DFT results

| crystal | symmetry | theory | result |
|---|---|---|---|
| CsCl-type PdLi | - | optB86b-vdW | unit cell volume (Z = 1) 26.03 Å³ |
| CaCd2Sb2 | P-3m1 | PET-MAD-S 1.6 (machine-learned potential) | volume of the conventional unit cell 144.6 Å³; number of atoms in the cell 5; volume per atom 28.92 Å³ |
| orthorhombic NbO2Br (niobium dioxide bromide) | #62 | r²SCAN+D4 | volume of the conventional unit cell (16 atoms) 314.1 Å³; volume per atom 19.63 Å³ |
| α-lithium gallate | #166 | SevenNet-0 (machine-learned potential) | unit-cell volume (hexagonal axes, Z = 3) 110.2 Å³ |
| tetragonal Li2Ba(O2)2 | #122 | r2SCAN | unit cell volume (Z = 4) 378.8 Å³ |
| trigonal ZnSiN2 (zinc silicon nitride) | #156 | PBE | unit cell volume 43.10 Å³; number of formula units Z 1; volume per atom 10.77 Å³ |
| Be2TeO | P-4m2 | SCAN+rVV10 | unit cell volume (Z = 1) 53.60 Å³; volume per atom 13.40 Å³ |
| tetragonal SrPd3B | #107 | r2SCAN | volume of the unit cell (10 atoms) 165.5 Å³; volume per atom 16.55 Å³ |